Simulation summary

With DFT (r2SCAN), we obtain for Ga₄Y (space group No. 74) a volume-specific absorption cross-section σ_abs/V of a small sphere in H₂O (400–700 nm) of 8.5 μm²/μm³ and a volume-specific absorption cross-section σ_abs/V of a small sphere in H₂O (700–1350 nm) of 2.5 μm²/μm³.

With DFT (r2SCAN), we obtain for YGe (space group No. 62) a volume-specific absorption cross-section σ_abs/V of a small sphere in H₂O (400–700 nm) of 11 μm²/μm³ and a volume-specific absorption cross-section σ_abs/V of a small sphere in H₂O (700–1350 nm) of 7.4 μm²/μm³.